Computed values

CdZn3O4 in Pm-3m by PBEsol -> unit cell volume 85.28 Å³, number of formula units Z 1
TiCaP2O8 in C2/m by PBEsol -> unit cell volume (Z = 2) 292.7 Å³
sphalerite-type CdTe by r2SCAN+rVV10 -> unit cell volume 277.1 Å³, number of atoms in the cell 8
MgCa3BaTe5 in Cm by BEEF-vdW -> unit cell volume 690.9 Å³, number of formula units Z 2